compound & symmetry & functional & result \\
\hline
SrCaCd2O4 & P4/mmm & SevenNet-0 (machine-learned potential) & unit cell volume (8 atoms) 123.9 Å³ \\
HfTi2Al4 & I4/mmm & r2SCAN meta-GGA & unit cell volume 237.1 Å³; number of formula units Z 2; volume per atom 16.94 Å³ \\